| formula | space group | system | theory | remark | result |
|---|---|---|---|---|---|
| Se6 Te1 Ti2 | C2/m | sheet, 3L | SevenNet-0+D3(BJ) (machine-learned potential) | - | cleavage energy 0.4 J/m^2 |
| Pt2 Y6 Zn1 | Immm | - | DFT-r2SCAN | - | worst-axis ρ0λ 33.6 ×10⁻¹⁶ Ω m² |
| Ge1 O6 Pt1 Sr1 | P3̄1c | - | DFT-r2SCAN | - | energy separation to the next valence band of the same spin 0.27 eV |
| Hg1 Ra1 | Cmcm | - | linear response in r2SCAN | - | r2SCAN electron-phonon coupling strength 0.50 |
| aluminum(111) (Fm3̄m) on a strontium metavanadate (001) (Pnma) substrate | - | - | r2SCAN+rVV10 with HSE06 band edges | this method failed a lab check: a barrier's change between two metals on one substrate | barrier height ΦBn 0.549 eV; barrier height ΦBp 3.66 eV |
| Fr2NaHgF6 | Fm-3m | - | DFT-r2SCAN | - | atomic volume 19 Å³/atom |
| VSn | I4/mmm | - | PET-OMAD-S (machine-learned potential) | - | ΔEf -0.1 eV/atom |
| Al1 Ca2 Ni3 Si4 | P4̄m2 | - | DFT-r2SCAN | - | worst-axis ρ0λ 21.0 ×10⁻¹⁶ Ω m² |
| Mn2Sc2O7 | Fd-3m | Sc migration by the vacancy mechanism, charge: 3, path: the easiest | r2SCAN+U on a learned potential's paths | - | migration barrier Em 2.19 eV |
| Cu1 Ga2 Ir4 Sc1 | P4/mmm | - | DFT-r2SCAN | - | Fermi-level density of states g(EF) in the presence of SOC 0.35 per eV per atom |
| Au2 Ga2 Hf1 Sc1 | P6̄m2 | - | DFT-r2SCAN | - | atomic volume 18 Å³/atom |
| N5 Nb4 V1 | P6̄m2 | - | DFT-PBEsol | - | atomic volume 10 Å³/atom |
| Ga1 N1 O1 Sn1 | Pca2₁ | - | r2SCAN+rVV10 | without LO-TO splitting | top zone-centre optical mode 688 1/cm |
| Ga6 Sc1 Zr2 | P6/mmm | - | DFT-r2SCAN | - | mean ε2 over 800–2500 nm (interband only, no Drude term) 27 |
| YScPt2Ga2 | P-3m1 | - | DFT-r2SCAN | - | Vzz(Ga) 15.1 ×10²¹ V/m²; (Vxx − Vyy)/Vzz at the Ga site 0.00; magnitude of CQ(Ga) 62.2 MHz; highest NQR transition frequency for Ga 31.1 MHz |
| Cr2 Te6 Ti1 | C2/m | - | r2SCAN+rVV10 | metallic, and in good metals electrons carry most of the heat | bulk-to-shear modulus ratio 2.59; speed of sound (longitudinal) 2.82 km s⁻¹; speed of sound (transverse waves) 1.43 km s⁻¹; Debye-averaged speed of sound 1.60 km s⁻¹; TD 158 K; κL,min 0.35 W/m-K |
| amorphous Si65La30Al5 oxynitride with 19% N | - | - | r2SCAN+rVV10 | a learned potential made the glass | density ρ 3.97 g/cm³ |
| film of barium selenide (100) (Fm3̄m) on La₃TaO₇(100) (Cmcm) | - | - | r2SCAN+rVV10 | - | interface separation energy 0.76 J/m^2; shortest film–substrate distance 2.50 Å; interface dipole (ID) 2.11 eV |
| amorphous La2Hf2O7 | - | Ti on Hf's site | DFT-HSE06 | this method missed its lab check; a learned potential made the glass | standard deviation of the vertical +1 → 0 trap level above the valence band edge, taken over sites 0.30 eV; standard deviation of the vertical 0 → -1 trap level above the valence band edge, taken over sites 0.23 eV; standard deviation of the vertical -1 → 0 trap level above the valence band edge, taken over sites 0.16 eV |
| C2 Mn1 O6 | R3̄ | sheet, 1L | r2SCAN+rVV10 | - | cleavage energy 0.3 J/m^2 |
| Li4Ag4Au | I4/mmm | - | DFT-r2SCAN | - | calculated Eg (with SOC) 0.00 eV |
| Cr1 Rh2 Ti3 | P4/mmm | - | DFT-r2SCAN | - | g(EF) 0.64 per eV per atom |
| O3 Ru1 Ti1 | P2₁/m | - | rev-vdW-DF2 | doubtful | CBM effective mass 1.19 mₑ |
| Ti3GaC | P4/mbm | (100) surface, 11.6 Å film | DFT-r2SCAN | - | surface energy 2.4 J/m^2 |